First-principles data

Al₂Y [P6₃/mmc, hexagonal] by DFT (r2SCAN) => Y 4d electron count per atom (filled states) 2.2, Y 4d-band center vs. EF (occupied states) -1.87 eV, Al 3p electron count per atom (filled states) 2.2, Al 3p-band center vs. EF (occupied states) -3.11 eV
GaKCs₂I₄ [P2/m, monoclinic] by r²SCAN+rVV10 => computed lowest direct bandgap 3.49 eV, computed energy gap including spin-orbit interaction 3.23 eV
La4CoSb2 [I4/mmm] by r²SCAN+rVV10 => ρλ figure of merit along the worst transport axis 31.3 ×10⁻¹⁶ Ω m²
ScSrO₂ [P2₁/m, monoclinic] by r²SCAN+rVV10 => formation energy -3.2 eV per atom
Ti3TaIn2 [P4/mmm] by DFT (r2SCAN) => modulus of rigidity (G) 54.5 GPa, Young's modulus of elasticity 140 GPa, transverse contraction ratio 0.29, mass density 8.25 g/cc, bulk modulus of elasticity 110 GPa, universal elastic anisotropy index 1.8
MgCd2Zn4O7 [R3m] by hybrid DFT (HSE06) => computed band gap 1.7 eV
FeTe2 [C2/m] by r²SCAN+rVV10 => maximum local magnetic moment 2.81 μB, magnetization 0.00 T, magnitude of the spin polarization at the Fermi level 0.00 %, FM stabilisation energy against the most favourable competing order -31 meV per magnetic atom
BiGa₄Nb₄Sb₃ [I4mm, tetragonal] by DFT-PBEsol => formation energy -0.3 eV per atom
V₂OF₅ [P1, triclinic] by r²SCAN+U => VB effective density of states at 300 K 7.5e+20 cm⁻³, energy separation to the next valence band of the same spin 0.00 eV, E_VBM − E_VBM(opposite spin) 2.82 eV
ZnBeGe₂As₄ [I4̄2m, tetragonal], at 300 K by DFT (r2SCAN) => Λ_median of heat-carrying phonons 250 nm, median vg (heat carriers) 2.6 km/s, median heat-carrier lifetime 75 ps
Sn₂Ni₂NbLa [Pmn2₁, orthorhombic] by DFT (r2SCAN) => formation energy -0.5 eV per atom
Ag₂YSr [P4/mmm, tetragonal] by DFT (r2SCAN) => plasma frequency 4.71 eV, RMS Fermi velocity 5.07 ×10⁵ m/s, λ × ρ0 12.1 ×10⁻¹⁶ Ω m², minimum unscreened plasma frequency 4.33 eV, Drude plasma energy (maximum over directions) 4.89 eV, best-axis ρλ 11.4 ×10⁻¹⁶ Ω m²
Hf3SnO8 [P2], Fe on Hf's site, site 1c at 0.5 0.5 0 by r²SCAN with HSE06 band edges (remark: further charges may be stable) => ZPL energy for electron capture by the 0 charge state 3.87 eV, Franck–Condon shift for electron capture at charge 0 1.13 eV, average phonon energy for electron capture in charge state 0 76 meV, lower bound to the Huang-Rhys S factor for electron capture at a centre in charge state 0 14.8, classical ΔEb for nonradiative electron capture at charge 0 1.67 eV, emission maximum assuming radiative electron capture by a center of charge 0 2.75 eV
ZnPH [Cc] by DFT (r2SCAN) => P–H nearest-neighbor distance 1.42 Å, Zn–H nearest-neighbor distance 2.28 Å
Na₂RbLiS₂ [P4mm, tetragonal] by DFT (LDA) => cell volume per atom 23 Å³ per atom
Y3RuO6 [R-3] by DFT (r2SCAN) => E_above_hull 61 meV/atom, E_coh 6.71 eV per atom, mass density 5.92 g/cc
Ir₈Fe₃ [C2/m, monoclinic] by DFT (r2SCAN) => formation energy -0.1 eV per atom
PSe [P21/c], (100) surface, ending in Se over PSe, from the bulk band edges by hybrid DFT (HSE06) => E_vac − E_VBM 6.0 eV
glassy Te₀.₆Sb₀.₂₃S₀.₁₁Si₀.₀₆ by r²SCAN+rVV10 (remark: a learned potential made the glass) => ρ 5.331 g/cc, Young's modulus of elasticity 19.954 GPa, mean coordination 2.558, mean bond length 2.747 Å, formation energy -0.056 eV per atom
AgPbBr4 [P21/c] by r²SCAN+rVV10 => plasma frequency 1.72 eV, RMS Fermi velocity 2.23 ×10⁵ m/s, λ × ρ0 40.1 ×10⁻¹⁶ Ω m², minimum unscreened plasma frequency 1.06 eV, Drude plasma energy (maximum over directions) 2.10 eV, best-axis ρλ 28.6 ×10⁻¹⁶ Ω m²
In₃Sc₂YSe₆ [C2/m, monoclinic], Va_In defect, site 4h at 0 0.16 0.5 by DD-RSH-CAM => E(0/-1) - E_VBM 0.00 eV, E_CBM - E(0/-1) 0.76 eV
MnTiTe2 [P21/c] by HSE06+D3 => maximum local magnetic moment 4.11 μB, magnetization 0.00 T, FM stabilisation energy against the most favourable competing order -7 meV per magnetic atom
Li₂S [P4₂/mnm, tetragonal] by DFT (r2SCAN) => mass density 1.40 g/cc, E_compound − E_competing phases 113 meV/atom, E_coh 3.43 eV per atom [experiment: Li2S (Fm-3m): density 1.66 g/cm³ (given as specific gravity), cohesive energy 3.59 eV per atom (heats of formation)]
OsBaF₆ [R3̄m, rhombohedral], at 5 GPa by DFT-PBEsol => cell volume per atom 14 Å³ per atom
UCeH₂I₄ [P6̄m2, hexagonal] by r²SCAN+rVV10 => Ce–H nearest-neighbor distance 2.39 Å, U–H nearest-neighbor distance 2.39 Å, U–I nearest-neighbor distance 3.22 Å, Ce–I nearest-neighbor distance 3.23 Å
TiTa5Ir2 [P-4m2] by DFT (r2SCAN) => average imaginary part of the interband relative permittivity (800–2500 nm) 49
SnCo₄Sb₁₂ [Im3̄, cubic] by DFT (r2SCAN) => DOS at EF 0.36 per eV per atom
Al₆MgSc₅ [Immm, orthorhombic] by DFT (r2SCAN) => elastic tensor component C44 93.0 GPa, elastic tensor component C55 14.1 GPa, elastic tensor component C66 94.7 GPa
Ni₂SeS₃, two-dimensional crystal by DFT (r2SCAN) => lattice parameter along the a axis 6.706 Å, geometric thickness (center to center of the outermost atoms) 2.721 Å
Y2CuGa3 [P3m1] by DFT (r2SCAN) => electron–phonon coupling constant λ 0.18, partial λ of the lowest three phonon branches relative to λ_tot 25 %, Tc 0.00 K, anisotropic superconducting transition temperature 0.00 K, Sommerfeld constant γ including the electron-phonon factor (1 + λ) 3.1 mJ/(K² mol of formula units), density of states at the Fermi level for both spins 0.19 per eV per atom
R-3m RbLuSe2(0001) on F-43m AlAs(111)A by r²SCAN+rVV10 => work of separation 0.33 J m⁻², shortest nearest-neighbour distance across the interface 3.55 Å, interface dipole potential -2.17 eV
MgV4O9 [P4/n], at 300 K by r²SCAN+U => phonon thermal conductivity (κph) 1.8 W/m·K, isotopically pure κph 1.8 W/m·K, lattice thermal conductivity at a crystallite size of 100 nm 1.8 W/m·K, thermal diffusivity due to phonons 0.69 mm²/s, heat capacity at constant volume (Cv) 2.63 MJ/(m³ K), heat-capacity-weighted anharmonic linewidth (% of frequency) 6.4